Sr3Ni2Sn4O14 (space group C2) / PBE+U (remark: another spin order may be lower) / magnetic moment 2.00 μB per formula unit
cubic CsK2Sb / HSEsol / magnetic moment 0.00 μB per formula unit